DFT results

At the SevenNet-l3i5+D3(BJ) (machine-learned potential) level, InTe (indium telluride) in P6̄m2 shows a volume of the unit cell of 279.5 Å³ and a number of formula units Z of 4.
At the DFT-r2SCAN level, IrRh₂Al₃ intermetallic in P4/mmm shows a volume of the unit cell (6 atoms) of 79.61 Å³.
At the DFT-r2SCAN level, As4 Ga2 In3 N1 in Cm shows a volume of the unit cell (Z = 2) of 463.2 Å³.
According to DFT-r2SCAN, Ti₂W₇N₁₀ (titanium tungsten nitride) in Pm has a volume of the unit cell of 209.2 Å³ and a number of formula units Z of 1.
At the rigid-ion Morse (force field) level, TiSn3O8 in P3m1 shows a volume of the unit cell of 329.5 Å³, a number of formula units Z of 1 and a volume per atom of 27.45 Å³.
At the PET-OMat-S (machine-learned potential) level, Mg₂ZrCu intermetallic in I4/mmm shows a volume of the unit cell (16 atoms) of 308.0 Å³ and a volume per atom of 19.25 Å³.
According to MEAM (force field), FeAl intermetallic in Pnma has a volume of the unit cell (Z = 4) of 104.7 Å³ and a volume per atom of 13.08 Å³.
At the DFT-PBE level, Ba2TaSnO6 in P4/mmm shows a volume of the unit cell of 150.2 Å³, a number of atoms in the cell of 10 and a volume per atom of 15.02 Å³.
At the r2SCAN+D3(BJ) level, antimonselite (Sb₂Se₃) shows a volume of the unit cell of 554.3 Å³ and a number of formula units Z of 4.
According to DFT-PBE, N8 Si1 Ti5 in I4̄ has a volume of the unit cell (28 atoms) of 345.3 Å³ and a volume per atom of 12.33 Å³.
According to MS2, Cd1 Cu1 O6 Se2 in P2₁/c has a volume of the unit cell (40 atoms) of 575.6 Å³.
At the DFT-PBEsol level, In₇AlAs₈ (indium aluminum arsenide) in Pmm2 shows a volume of the unit cell of 440.6 Å³ and a number of atoms in the cell of 16.
According to r2SCAN+rVV10, Cl9 Rb3 Sb2 in Pnma has a volume of the unit cell (Z = 4) of 1705 Å³ and a volume per atom of 30.45 Å³.
At the DFT-r2SCAN level, HfO₂ (hafnium oxide) in P6₂22 shows a volume of the unit cell (9 atoms) of 219.1 Å³ and a volume per atom of 24.35 Å³.
According to DFT-PBEsol, As1 Ga5 P2 Sb2 in R3m has a volume of the unit cell (hexagonal axes) of 716.1 Å³ and a number of formula units Z of 3.
At the rev-vdW-DF2 level, D022 TiAl₃ in I4/mmm shows a volume of the unit cell (Z = 2) of 126.2 Å³ and a volume per atom of 15.78 Å³.